First-principles data

According to DFT-r2SCAN, AgZn2GaSe4 (Fmm2) has a unit cell volume of 760.3 Å³ and a number of atoms in the cell of 32. At the DFT (LDA) level, Mg5S3Te2 (I-4m2) shows a conventional cell volume (20 atoms) of 524.1 Å³. At the DFT-r2SCAN level, Dy2RhGa3 (Cm) shows a volume of the conventional unit cell (12 atoms) of 234.0 Å³ and a volume per atom of 19.50 Å³. At the DFT-r2SCAN level, Cd2PCl (P3m1) (remark: doubtful) shows a volume of the conventional unit cell (4 atoms) of 112.1 Å³ and a volume per atom of 28.02 Å³.